{"compound": "TiMgSiO₅", "space_group": "P1", "method": "r2SCAN", "bulk modulus under hydrostatic loading [GPa]": 91.1}
{"compound": "NaAsS₂", "space_group": "P2₁/c", "method": "r2SCAN", "bulk modulus under hydrostatic loading [GPa]": 18.0}
{"compound": "ZnSm", "space_group": "Pm3̄m", "method": "r2SCAN", "bulk modulus under hydrostatic loading [GPa]": 56.6}